{"formula": "Sc2SbSe", "sg": "R-3m, rhombohedral", "xc": "DFT-r2SCAN", "E_form [eV atom⁻¹]": -1.5}
{"formula": "CaSn2F6", "sg": "C2/c, monoclinic", "xc": "DFT-r2SCAN", "E_form [eV atom⁻¹]": -3.0}
{"formula": "AgInSn", "sg": "Pmc2_1, orthorhombic", "xc": "r2SCAN+D3(BJ)", "remark": "doubtful: it includes the strain energy of another functional's geometry", "E_form [eV atom⁻¹]": 0.0}
{"formula": "CrTa4S8", "sg": "P6_3/mmc, hexagonal", "xc": "DFT-r2SCAN", "E_form [eV atom⁻¹]": -1.3}
{"formula": "ZnGeN2", "sg": "P-4m2, tetragonal", "xc": "DFT-HSE06", "E_form [eV atom⁻¹]": -0.2}
{"formula": "MnGaGe", "sg": "I4/mmm, tetragonal", "xc": "DFT-PBEsol", "E_form [eV atom⁻¹]": -0.2}
{"formula": "Ca3W2As6", "sg": "I4/mmm, tetragonal", "xc": "DFT-HSE06", "E_form [eV atom⁻¹]": -0.4}
{"formula": "Ni4Pd5Cu", "sg": "P4/m, tetragonal", "xc": "DFT-r2SCAN", "E_form [eV atom⁻¹]": 0.0}
{"formula": "ZnGeF6", "sg": "R-3, rhombohedral", "xc": "DFT-r2SCAN", "E_form [eV atom⁻¹]": -2.7}
{"formula": "TiCu2Al", "sg": "P6_3/mmc, hexagonal", "xc": "DFT-PBEsol", "E_form [eV atom⁻¹]": -0.3}
{"formula": "Co4Ir3", "sg": "Immm", "xc": "DFT-r2SCAN", "E_form [eV atom⁻¹]": 0.1}
{"formula": "Ca6Ge5N2", "sg": "Pmmn, orthorhombic", "xc": "DFT-r2SCAN", "E_form [eV atom⁻¹]": -0.8}